Simulation summary

Q: What does r2SCAN give for tetragonal SrAg2GaGe (space group I4mm)?
A: The unscreened free-carrier plasma energy ħω_p is 5.50 eV, the smallest principal value of unscreened ħω_p is 4.69 eV, the lowest-energy plasmon is 12.44 eV, the negative of the ratio of the real to the imaginary part of the permittivity at 633 nm is 0.26, the fraction of incident sunlight absorbed by an opaque specimen is 42 % and the VLT (10 nm film) is 40 %.

Q: What does r2SCAN give for Mg5In4Bi (space group P4/mmm)?
A: The unscreened free-carrier plasma energy ħω_p is 8.40 eV, the smallest principal value of unscreened ħω_p is 7.08 eV, the lowest-energy plasmon is 11.70 eV, the negative of the ratio of the real to the imaginary part of the permittivity at 633 nm is 1.3, the fraction of incident sunlight absorbed by an opaque specimen is 14 % and the VLT (10 nm film) is 20 %.

Task: estimate the r2SCAN result for cubic TiFeCuAl (space group F-43m).
Answer: unscreened free-carrier plasma energy ħω_p 3.89 eV, lowest-energy plasmon 16.12 eV, fraction of incident sunlight absorbed by an opaque specimen 46 %, VLT (10 nm film) 26 % and mean imaginary part of the interband dielectric function from 800 to 2500 nm 29

Task: estimate the r2SCAN result for Mg2Rh3Sn (space group P-3m1).
Answer: unscreened free-carrier plasma energy ħω_p 4.52 eV, smallest principal value of unscreened ħω_p 3.78 eV, lowest-energy plasmon 17.48 eV, negative of the ratio of the real to the imaginary part of the permittivity at 633 nm 0.12, fraction of incident sunlight absorbed by an opaque specimen 43 % and VLT (10 nm film) 26 %

Q: What does r2SCAN give for trigonal Ti3Ir2Zn (space group P-3m1)?
A: The unscreened free-carrier plasma energy ħω_p is 4.06 eV, the smallest principal value of unscreened ħω_p is 3.14 eV, the lowest-energy plasmon is 15.15 eV, the negative of the ratio of the real to the imaginary part of the permittivity at 633 nm is 0.10, the fraction of incident sunlight absorbed by an opaque specimen is 42 % and the VLT (10 nm film) is 27 %.

Task: estimate the r2SCAN result for monoclinic La8Ag2In (space group C2/m).
Answer: unscreened free-carrier plasma energy ħω_p 2.52 eV, smallest principal value of unscreened ħω_p 2.17 eV, lowest-energy plasmon 10.26 eV, negative of the ratio of the real to the imaginary part of the permittivity at 633 nm 0.53, fraction of incident sunlight absorbed by an opaque specimen 33 % and VLT (10 nm film) 23 %

Task: estimate the r2SCAN result for rhombohedral Pd6PtSi (space group R-3).
Answer: unscreened free-carrier plasma energy ħω_p 3.83 eV, smallest principal value of unscreened ħω_p 3.70 eV, negative of the ratio of the real to the imaginary part of the permittivity at 633 nm 0.44, fraction of incident sunlight absorbed by an opaque specimen 36 %, VLT (10 nm film) 27 % and energy width ΔE of the hyperbolic window 0.00 eV

Task: estimate the r2SCAN result for rhombohedral LaScAs2 (space group R-3m).
Answer: unscreened free-carrier plasma energy ħω_p 1.53 eV, lowest-energy plasmon 15.47 eV, fraction of incident sunlight absorbed by an opaque specimen 61 %, VLT (10 nm film) 37 %, energy width ΔE of the hyperbolic window 0.00 eV and mean imaginary part of the interband dielectric function from 800 to 2500 nm 9.0

Task: estimate the r2SCAN result for Ce3InC (space group Pm-3m).
Answer: unscreened free-carrier plasma energy ħω_p 1.91 eV, lowest-energy plasmon 11.99 eV, fraction of incident sunlight absorbed by an opaque specimen 48 %, VLT (10 nm film) 30 % and mean imaginary part of the interband dielectric function from 800 to 2500 nm 33

Task: estimate the r2SCAN result for tetragonal Hf5MoZn4 (space group P4/mmm).
Answer: unscreened free-carrier plasma energy ħω_p 3.13 eV, smallest principal value of unscreened ħω_p 1.81 eV, lowest-energy plasmon 16.40 eV, fraction of incident sunlight absorbed by an opaque specimen 45 %, VLT (10 nm film) 21 % and energy width ΔE of the hyperbolic window 0.00 eV

Task: estimate the r2SCAN result for tetragonal LaRh2SnGe (space group P4/nmm).
Answer: unscreened free-carrier plasma energy ħω_p 4.13 eV, smallest principal value of unscreened ħω_p 3.08 eV, lowest-energy plasmon 14.35 eV, negative of the ratio of the real to the imaginary part of the permittivity at 633 nm 0.10, fraction of incident sunlight absorbed by an opaque specimen 44 % and VLT (10 nm film) 33 %

Task: estimate the r2SCAN result for NiCuZn (space group C2/c).
Answer: unscreened free-carrier plasma energy ħω_p 6.50 eV, smallest principal value of unscreened ħω_p 5.47 eV, lowest-energy plasmon 11.29 eV, negative of the ratio of the real to the imaginary part of the permittivity at 633 nm 0.44, fraction of incident sunlight absorbed by an opaque specimen 33 % and VLT (10 nm film) 26 %

Q: What does r2SCAN give for orthorhombic Sr4NiZn3 (space group Pmm2)?
A: The unscreened free-carrier plasma energy ħω_p is 3.53 eV, the smallest principal value of unscreened ħω_p is 2.30 eV, the lowest-energy plasmon is 9.69 eV, the negative of the ratio of the real to the imaginary part of the permittivity at 633 nm is 0.86, the fraction of incident sunlight absorbed by an opaque specimen is 34 % and the VLT (10 nm film) is 43 %.

Task: estimate the r2SCAN+rVV10 result for monoclinic La6SiSb2S3 (space group C2/m).
Answer: unscreened free-carrier plasma energy ħω_p 3.29 eV, smallest principal value of unscreened ħω_p 3.11 eV, lowest-energy plasmon 11.52 eV, fraction of incident sunlight absorbed by an opaque specimen 65 %, VLT (10 nm film) 49 % and energy width ΔE of the hyperbolic window 0.00 eV

Task: estimate the r2SCAN result for orthorhombic LaCu5Au7 (space group Imm2).
Answer: unscreened free-carrier plasma energy ħω_p 4.56 eV, smallest principal value of unscreened ħω_p 3.83 eV, negative of the ratio of the real to the imaginary part of the permittivity at 633 nm 0.79, fraction of incident sunlight absorbed by an opaque specimen 31 %, VLT (10 nm film) 33 % and energy width ΔE of the hyperbolic window 0.00 eV

Q: What does r2SCAN give for trigonal Sr3Au4Zn2Al2 (space group P-3m1)?
A: The unscreened free-carrier plasma energy ħω_p is 4.87 eV, the smallest principal value of unscreened ħω_p is 3.44 eV, the lowest-energy plasmon is 8.64 eV, the negative of the ratio of the real to the imaginary part of the permittivity at 633 nm is 0.46, the fraction of incident sunlight absorbed by an opaque specimen is 34 % and the VLT (10 nm film) is 33 %.

Task: estimate the r2SCAN result for orthorhombic NiSbAs (space group Pmn2_1).
Answer: unscreened free-carrier plasma energy ħω_p 4.35 eV, smallest principal value of unscreened ħω_p 3.91 eV, lowest-energy plasmon 18.49 eV, fraction of incident sunlight absorbed by an opaque specimen 41 %, VLT (10 nm film) 12 % and energy width ΔE of the hyperbolic window 0.00 eV

Q: What does r2SCAN give for Sc3MgAu4 (space group R-3m)?
A: The unscreened free-carrier plasma energy ħω_p is 4.80 eV, the smallest principal value of unscreened ħω_p is 4.31 eV, the lowest-energy plasmon is 11.91 eV, the negative of the ratio of the real to the imaginary part of the permittivity at 633 nm is 0.87, the fraction of incident sunlight absorbed by an opaque specimen is 35 % and the VLT (10 nm film) is 52 %.

Task: estimate the r2SCAN result for orthorhombic La2YRhPd2Sn3 (space group Amm2).
Answer: unscreened free-carrier plasma energy ħω_p 2.78 eV, smallest principal value of unscreened ħω_p 2.36 eV, lowest-energy plasmon 13.30 eV, fraction of incident sunlight absorbed by an opaque specimen 50 %, VLT (10 nm film) 25 % and energy width ΔE of the hyperbolic window 0.00 eV

Task: estimate the r2SCAN result for Ba5Ga2Al3Sn (space group P-6m2).
Answer: unscreened free-carrier plasma energy ħω_p 2.12 eV, smallest principal value of unscreened ħω_p 1.61 eV, lowest-energy plasmon 9.91 eV, fraction of incident sunlight absorbed by an opaque specimen 50 %, VLT (10 nm film) 27 % and energy width ΔE of the hyperbolic window 0.00 eV

Task: estimate the r2SCAN result for tetragonal La2Au2Zn (space group P4/mbm).
Answer: unscreened free-carrier plasma energy ħω_p 3.90 eV, smallest principal value of unscreened ħω_p 3.72 eV, lowest-energy plasmon 11.84 eV, negative of the ratio of the real to the imaginary part of the permittivity at 633 nm 0.68, fraction of incident sunlight absorbed by an opaque specimen 37 % and VLT (10 nm film) 43 %

Task: estimate the r2SCAN result for tetragonal La2PtGa8 (space group P4/mmm).
Answer: unscreened free-carrier plasma energy ħω_p 4.60 eV, smallest principal value of unscreened ħω_p 2.99 eV, lowest-energy plasmon 13.56 eV, negative of the ratio of the real to the imaginary part of the permittivity at 633 nm 0.19, fraction of incident sunlight absorbed by an opaque specimen 32 % and VLT (10 nm film) 15 %

Q: What does r2SCAN give for monoclinic Sc4BiSb2Se (space group P2/m)?
A: The unscreened free-carrier plasma energy ħω_p is 3.37 eV, the lowest-energy plasmon is 15.95 eV, the fraction of incident sunlight absorbed by an opaque specimen is 59 %, the VLT (10 nm film) is 33 %, the energy width ΔE of the hyperbolic window is 0.00 eV and the mean imaginary part of the interband dielectric function from 800 to 2500 nm is 9.2.

Q: What does r2SCAN give for BaPdAl4 (space group Pmma)?
A: The unscreened free-carrier plasma energy ħω_p is 3.37 eV, the smallest principal value of unscreened ħω_p is 2.93 eV, the lowest-energy plasmon is 12.19 eV, the fraction of incident sunlight absorbed by an opaque specimen is 42 %, the VLT (10 nm film) is 21 % and the energy width ΔE of the hyperbolic window is 0.00 eV.

Q: What does r2SCAN give for tetragonal NbPd6Cu (space group P4/mmm)?
A: The unscreened free-carrier plasma energy ħω_p is 3.98 eV, the lowest-energy plasmon is 8.85 eV, the fraction of incident sunlight absorbed by an opaque specimen is 36 %, the VLT (10 nm film) is 10 %, the energy width ΔE of the hyperbolic window is 0.00 eV and the mean imaginary part of the interband dielectric function from 800 to 2500 nm is 39.

Q: What does r2SCAN give for cubic NbFe4Pd (space group F-43m)?
A: The unscreened free-carrier plasma energy ħω_p is 2.81 eV, the lowest-energy plasmon is 9.56 eV, the negative of the ratio of the real to the imaginary part of the permittivity at 633 nm is 0.03, the fraction of incident sunlight absorbed by an opaque specimen is 38 %, the VLT (10 nm film) is 18 % and the mean imaginary part of the interband dielectric function from 800 to 2500 nm is 60.

Q: What does r2SCAN give for hexagonal SrRh6Sb3As (space group P-6m2)?
A: The unscreened free-carrier plasma energy ħω_p is 3.08 eV, the lowest-energy plasmon is 17.79 eV, the fraction of incident sunlight absorbed by an opaque specimen is 48 %, the VLT (10 nm film) is 21 %, the energy width ΔE of the hyperbolic window is 0.00 eV and the mean imaginary part of the interband dielectric function from 800 to 2500 nm is 24.

Task: estimate the r2SCAN result for rhombohedral In6Ga3Sn (space group R32).
Answer: unscreened free-carrier plasma energy ħω_p 6.57 eV, smallest principal value of unscreened ħω_p 5.79 eV, lowest-energy plasmon 11.92 eV, negative of the ratio of the real to the imaginary part of the permittivity at 633 nm 1.5, fraction of incident sunlight absorbed by an opaque specimen 16 % and VLT (10 nm film) 12 %

Q: What does r2SCAN give for rhombohedral Mg2HfZn9 (space group R-3m)?
A: The unscreened free-carrier plasma energy ħω_p is 4.08 eV, the smallest principal value of unscreened ħω_p is 3.52 eV, the lowest-energy plasmon is 12.38 eV, the fraction of incident sunlight absorbed by an opaque specimen is 36 %, the VLT (10 nm film) is 14 % and the energy width ΔE of the hyperbolic window is 0.00 eV.

Q: What does r2SCAN give for monoclinic MgIn3Ga4 (space group C2/m)?
A: The unscreened free-carrier plasma energy ħω_p is 7.62 eV, the smallest principal value of unscreened ħω_p is 7.04 eV, the lowest-energy plasmon is 12.28 eV, the negative of the ratio of the real to the imaginary part of the permittivity at 633 nm is 1.4, the fraction of incident sunlight absorbed by an opaque specimen is 14 % and the VLT (10 nm film) is 11 %.

Q: What does r2SCAN give for orthorhombic Y3Rh4Ge4 (space group Immm)?
A: The unscreened free-carrier plasma energy ħω_p is 3.21 eV, the smallest principal value of unscreened ħω_p is 2.36 eV, the lowest-energy plasmon is 15.60 eV, the negative of the ratio of the real to the imaginary part of the permittivity at 633 nm is 0.30, the fraction of incident sunlight absorbed by an opaque specimen is 43 % and the VLT (10 nm film) is 35 %.

Q: What does r2SCAN give for hexagonal LuNiAl (space group P-62m)?
A: The unscreened free-carrier plasma energy ħω_p is 4.43 eV, the smallest principal value of unscreened ħω_p is 3.62 eV, the lowest-energy plasmon is 16.15 eV, the fraction of incident sunlight absorbed by an opaque specimen is 39 %, the VLT (10 nm film) is 23 % and the energy width ΔE of the hyperbolic window is 0.00 eV.